First-principles data

SevenNet-l3i5 (machine-learned potential) run on Mg2HfTiO6 in R3 finished: volume = 11.0 Å³ per atom